Simulation summary

Ti2SbTe2 [R-3m] by r²SCAN+rVV10 -> unsigned quadrupole coupling constant (QCC) of Sb 71.0 MHz, highest Sb NQR frequency 21.3 MHz, tellurium electric field gradient (Vzz) -5.41 ×10²¹ V/m², quadrupole asymmetry parameter for tellurium 0.00
CaPdPtGa2 [#119] by r2SCAN -> unsigned quadrupole coupling constant (QCC) of Pd 30.4 MHz, highest Pd NQR frequency 9.12 MHz, gallium electric field gradient (Vzz) 2.16 ×10²¹ V/m², quadrupole asymmetry parameter for gallium 0.21, unsigned quadrupole coupling constant (QCC) of Ga 8.92 MHz, highest Ga NQR frequency 4.50 MHz
Mg2ZrPt9 [#123] by r2SCAN -> unsigned quadrupole coupling constant (QCC) of Zr 2.13 MHz, highest Zr NQR frequency 0.639 MHz
CsMg4SbAs2 [#123] by r²SCAN+rVV10 -> unsigned quadrupole coupling constant (QCC) of Mg 9.69 MHz, highest Mg NQR frequency 2.87 MHz, antimony electric field gradient (Vzz) 6.32 ×10²¹ V/m², quadrupole asymmetry parameter for antimony 0.00, unsigned quadrupole coupling constant (QCC) of Sb 83.0 MHz, highest Sb NQR frequency 24.9 MHz
MnOF [Imma] by r²SCAN+U -> unsigned quadrupole coupling constant (QCC) of O 4.91 MHz, highest O NQR frequency 1.44 MHz, fluorine electric field gradient (Vzz) -7.69 ×10²¹ V/m², quadrupole asymmetry parameter for fluorine 0.41
Mg2CoRuP2 [#72] by r2SCAN -> unsigned quadrupole coupling constant (QCC) of Co 19.5 MHz, highest Co NQR frequency 3.97 MHz, ruthenium electric field gradient (Vzz) -3.58 ×10²¹ V/m², quadrupole asymmetry parameter for ruthenium 0.69, unsigned quadrupole coupling constant (QCC) of Ru 39.8 MHz, highest Ru NQR frequency 11.1 MHz
C16H11MnMoO9S2 [#2] by r²SCAN+rVV10 -> unsigned quadrupole coupling constant (QCC) of Mo 3.98 MHz, highest Mo NQR frequency 1.14 MHz
Ba2SrGa2 [#164] by r2SCAN -> unsigned quadrupole coupling constant (QCC) of Sr 54.6 MHz, highest Sr NQR frequency 9.10 MHz